Formula & Symmetry & Functional & Result \\
\hline
Cs2VF6 & #71 & r2SCAN+U & square root of the per-axis mean-square displacement (MSD) of Cs at 0 K 0.051 Å; square root of the per-axis mean-square displacement (MSD) of V at 0 K 0.049 Å; square root of the per-axis mean-square displacement (MSD) of F at 0 K 0.077 Å \\
La4Ti3O12 & #148 & DFT (r2SCAN) & square root of the per-axis mean-square displacement (MSD) of La at 0 K 0.035 Å; square root of the per-axis mean-square displacement (MSD) of Ti at 0 K 0.038 Å; square root of the per-axis mean-square displacement (MSD) of O at 0 K 0.059 Å \\
copper(II) tetrachloroaluminate & #14 & r2SCAN+rVV10 & square root of the per-axis mean-square displacement (MSD) of Cu at 0 K 0.057 Å; square root of the per-axis mean-square displacement (MSD) of Al at 0 K 0.060 Å; square root of the per-axis mean-square displacement (MSD) of Cl at 0 K 0.068 Å \\
In6TeO12 & R-3 & DFT (r2SCAN) & square root of the per-axis mean-square displacement (MSD) of In at 0 K 0.034 Å; square root of the per-axis mean-square displacement (MSD) of Te at 0 K 0.027 Å; square root of the per-axis mean-square displacement (MSD) of O at 0 K 0.055 Å \\